DFT results

Compound; Space group; Method; Result
In2TeSe; P-6m2; r²SCAN+rVV10; unit cell volume (8 atoms) 259.7 Å³
SnBi2CaO6; P-6m2, No. 187; hybrid DFT (HSE06); "unit cell volume 155.6 Å³; number of atoms in the cell 10"
Pt2Pd13; P-1, No. 2; DFT (r2SCAN); "unit cell volume 225.2 Å³; number of formula units Z 1; volume per atom 15.01 Å³"
In2Rb2Sb2O; C2/m, No. 12; r²SCAN+rVV10; unit cell volume (14 atoms) 427.8 Å³
Zn3BeS4; P-43m; DFT (r2SCAN); "unit cell volume (8 atoms) 145.5 Å³; volume per atom 18.19 Å³"
Li2ThIn; Fm-3m; DFT (r2SCAN); unit cell volume (Z = 4) 339.5 Å³
rock-salt GaN; Fm-3m; DFT (LDA); unit cell volume (8 atoms) 73.40 Å³
Hf3ScSi4; Pm, No. 6; DFT (r2SCAN); unit cell volume (Z = 1) 136.9 Å³